AlTa4C3 MAX phase by vdW-DF-cx (remark: the same as without the splitting, since it is a metal in vdW-DF-cx) → maximum Gamma-point phonon wavenumber with the LO-TO correction 688 cm⁻¹
o-MnTbO3 by RPBE → maximum Gamma-point phonon wavenumber with the LO-TO correction 638 cm⁻¹
VNdO4 [I41/amd, tetragonal] by PBEsol, harmonic, on the crystal relaxed again in that → maximum Gamma-point phonon wavenumber with the LO-TO correction 940 cm⁻¹
rock-salt SrO [Fm-3m] by HSEsol → maximum Gamma-point phonon wavenumber with the LO-TO correction 484 cm⁻¹, ωLO(q → 0) 484 cm⁻¹ [experimental value: zone-centre LO phonon = 472 cm⁻¹]
monoclinic CuO [C2/c, monoclinic] by DFT-PBEsol (remark: the same as without the splitting, since it is a metal in PBEsol) → maximum Gamma-point phonon wavenumber with the LO-TO correction 541 cm⁻¹
FeGdO3 [Pnma, orthorhombic] by PBE0 → maximum Gamma-point phonon wavenumber with the LO-TO correction 667 cm⁻¹
MnWO4 [P2/c] by DFT-HSE06 → maximum Gamma-point phonon wavenumber with the LO-TO correction 912 cm⁻¹